CsBa$_{2}$SnS$_{4}$Cl (P2$_{1}$/c) was studied in HSEsol, where its cell volume equals 1087 Å³ and its number of formula units Z equals 4.
Within DFT (PBE), InGa$_{2}$N$_{2}$Sb (Imm2) is found to have a cell volume of 214.0 Å³ and a number of formula units Z of 2.
Within GFN1-xTB (tight binding), Ga$_{5}$P$_{3}$As$_{2}$ (R3m) is found to have a cell volume (hexagonal axes, 30 atoms) of 691.5 Å³ and a volume per atom of 23.05 Å³.
shcherbinaite (V$_{2}$O$_{5}$) was studied in DFT (PBEsol), where its cell volume equals 177.9 Å³ and its number of formula units Z equals 2.
Within PET-OMat-S (machine-learned potential), the Ba-In-Al compound Ba$_{2}$InAl$_{3}$ (Cm) is found to have a cell volume of 348.3 Å³ and a number of atoms in the cell of 12.
Within DFT (PBEsol), ZrV$_{3}$C$_{2}$N$_{2}$ (P$\bar{6}$m2) is found to have a cell volume of 77.92 Å³ and a number of atoms in the cell of 8.
Within hybrid DFT (HSE06), Rb$_{2}$SnSb$_{2}$ (rubidium tin antimonide) (Ibam) is found to have a cell volume of 880.7 Å³ and a number of atoms in the cell of 20.
Within DFT (r2SCAN), the Rh-Sn compound Rh$_{4}$Sn$_{7}$ (I4mm) is found to have a cell volume of 447.5 Å³ and a number of atoms in the cell of 22.
SnSO$_{5}$ (C2/c) was studied in DFT (r2SCAN), where its cell volume (Z = 4) equals 368.9 Å³ and its volume per atom equals 13.17 Å³.
TaCo$_{3}$B$_{2}$ (tantalum cobalt boride) (P6/mmm) was studied in DFT (PBEsol), where its cell volume (Z = 1) equals 57.53 Å³ and its volume per atom equals 9.588 Å³.
Within HSE03, Ti$_{2}$VCN$_{2}$ (Imm2) is found to have a cell volume of 110.5 Å³ and a number of atoms in the cell of 12.
Within DFT (PBEsol), CdHg2S3 (Imm2) is found to have a cell volume (Z = 2) of 301.6 Å³.